Calculated properties

According to rVV10, CsLiCoF4 in P4/mmm (remark: not the ground state) has a volume of the unit cell of 113.9 Å³ and a number of atoms in the cell of 7.
According to GGA-PBE, Ge3P4 in P63/m has a cell volume V of 338.0 Å³, a number of atoms in the cell of 14 and a volume per atom of 24.14 Å³.